Calculated properties

Formula	Space group	Theory	Result
HoMoO4F	P21/c	r2SCAN meta-GGA	mean vibrational wavenumber of the Ho sublattice 134 cm^-1; mean vibrational wavenumber of the Mo sublattice 299 cm^-1; mean vibrational wavenumber of the O sublattice 450 cm^-1; mean vibrational wavenumber of the F sublattice 290 cm^-1
Ag2CdGeTeSe3	Cm	r2SCAN+rVV10	average phonon frequency ⟨ω⟩ 122 cm^-1; Debye characteristic temperature from the first moment of the phonon spectrum 235 K; largest gap in the phonon spectrum 46 cm^-1; zero-point energy (ZPE) 22.8 meV atom⁻¹; c_v at 298 K 0.251 J/(g K)
Ba₄NdMn₃O₁₂	R3̄m, No. 166	r2SCAN+U	mean vibrational wavenumber of the Ba sublattice 86 cm^-1; mean vibrational wavenumber of the Nd sublattice 143 cm^-1; mean vibrational wavenumber of the Mn sublattice 316 cm^-1; mean vibrational wavenumber of the O sublattice 368 cm^-1
In₂TeSe₂	I4₁md, No. 109	r2SCAN+rVV10	mean vibrational wavenumber of the In sublattice 122 cm^-1; mean vibrational wavenumber of the Te sublattice 85 cm^-1; mean vibrational wavenumber of the Se sublattice 146 cm^-1
Yb₂AlSi₂	P4/mbm, No. 127	r2SCAN meta-GGA	mean vibrational wavenumber of the Yb sublattice 99 cm^-1; mean vibrational wavenumber of the Al sublattice 206 cm^-1; mean vibrational wavenumber of the Si sublattice 270 cm^-1
InSiTe	R3̄m, No. 166	r2SCAN+rVV10	mean vibrational wavenumber of the In sublattice 120 cm^-1; mean vibrational wavenumber of the Si sublattice 290 cm^-1; mean vibrational wavenumber of the Te sublattice 107 cm^-1
BaTi₄O₉	Pmmn, No. 59	r2SCAN meta-GGA	mean vibrational wavenumber of the Ba sublattice 69 cm^-1; mean vibrational wavenumber of the Ti sublattice 320 cm^-1; mean vibrational wavenumber of the O sublattice 423 cm^-1
PtSe₂	R3̄m, No. 166	r2SCAN+rVV10	mean vibrational wavenumber of the Pt sublattice 146 cm^-1; mean vibrational wavenumber of the Se sublattice 176 cm^-1
layered LiCoO2	R-3m	r2SCAN+U	mean vibrational wavenumber of the Li sublattice 357 cm^-1; mean vibrational wavenumber of the Co sublattice 359 cm^-1; mean vibrational wavenumber of the O sublattice 511 cm^-1
BaCu₂V₂O₈	I4̄2d, No. 122	r2SCAN meta-GGA	mean vibrational wavenumber of the Ba sublattice 94 cm^-1; mean vibrational wavenumber of the Cu sublattice 202 cm^-1; mean vibrational wavenumber of the V sublattice 411 cm^-1; mean vibrational wavenumber of the O sublattice 428 cm^-1
ordered Rb₀.₅Na₀.₅NH₂	Pnma, No. 62	r2SCAN+rVV10	mean vibrational wavenumber of the Rb sublattice 72 cm^-1; mean vibrational wavenumber of the Na sublattice 199 cm^-1; mean vibrational wavenumber of the N sublattice 377 cm^-1; mean vibrational wavenumber of the H sublattice 1552 cm^-1
L21 YPd₂Sn	-	r2SCAN meta-GGA	mean vibrational wavenumber of the Y sublattice 149 cm^-1; mean vibrational wavenumber of the Pd sublattice 72 cm^-1; mean vibrational wavenumber of the Sn sublattice 112 cm^-1
C₆H₂NF₅	Cc, No. 9	r2SCAN+rVV10	mean vibrational wavenumber of the C sublattice 922 cm^-1; mean vibrational wavenumber of the H sublattice 1714 cm^-1; mean vibrational wavenumber of the N sublattice 630 cm^-1; mean vibrational wavenumber of the F sublattice 360 cm^-1